Within r2SCAN, ZnIr2S4 (Fd-3m) (at T = 300 K) is found to have a lattice thermal conductivity of 30 W/(m K), an isotopically pure lattice thermal conductivity of 31 W/(m K), a lattice thermal conductivity in 100 nm grains of 9.8 W/(m K), a lattice thermal diffusivity of 15 mm²/s, an isochoric heat capacity of 2.03 MJ/(m³ K) and a heat capacity weighted anharmonic linewidth percent of frequency of 0.38.
Within DD-RSH-CAM, a copper vacancy (VCu) in Sr2CuO2Br (R-3m) is found to have a transition level above valence band (+1/0) of 0.77 eV, a transition level below conduction band (+1/0) of 4.74 eV, a transition level above valence band (0/-1) of 2.33 eV and a transition level below conduction band (0/-1) of 3.19 eV.
Ba4Pd3Cu3 (R3m) (spin-orbit: if heavy) was studied in r2SCAN, where its phonon-limited resistivity at 300 K along the best direction in r2SCAN, with any correction for spin-orbit coupling equals 15.97 μΩ cm, its ratio of the highest to the lowest resistivity by direction in r2SCAN, with any correction for spin-orbit coupling equals 2.45, its phonon-limited resistivity at 77 K by Ziman's formula in r2SCAN, with any correction for spin-orbit coupling equals 4.23 μΩ cm, its rise of the phonon-limited resistivity with temperature at 300 K in r2SCAN, with any correction for spin-orbit coupling equals 0.343 % per K, its Drude lifetime of the electrons at 300 K in r2SCAN, with any correction for spin-orbit coupling equals 22.0 fs and its plasma energy in r2SCAN equals 3.34 eV.
A substitutional nitrogen impurity at the selenium site (NSe) in AgAlSiSe4 (I-4) was studied in r2SCAN+rVV10 with HSE06 band edges (remark: further charges may be stable), where its zero phonon line (electron capture at charge 0) equals 2.52 eV.
Within r2SCAN, Ca2Si5N8 (Cc) is found to have a shear modulus of 97.3 GPa, a Young's modulus of 246 GPa, a Poisson ratio of 0.27, a density of 3.07 g/cm³, a hydrostatic bulk modulus of 174 GPa and a universal anisotropy index of 0.14.
Sc8P3NS3 (R-3m) was studied in r2SCAN, where its unscreened plasma energy of free electrons equals 2.96 eV, its least unscreened plasma energy over polarisations equals 2.74 eV, its lowest plasmon equals 18.07 eV, its sunlight absorbed by an opaque piece equals 57 %, its daylight through a 10 nm film equals 57 % and its width of hyperbolic range equals 0.00 eV.
CaAg2Te2 (P-3m1) was studied in r2SCAN+rVV10, where its energy above hull equals 23 meV/atom, its cohesive energy equals 3.51 eV/atom, its density equals 6.28 g/cm³ and its formation energy with spin-orbit coupling equals -0.788 eV/atom.
Co3Pd5 (P4/mmm) was studied in r2SCAN (remark: metallic, and in good metals electrons carry most of the heat), where its bulk over shear modulus equals 2.79, its longitudinal sound speed equals 4.97 km/s, its transverse sound speed equals 2.45 km/s, its mean sound speed equals 2.75 km/s, its Debye temperature equals 343 K and its minimum lattice thermal conductivity equals 0.96 W/(m K).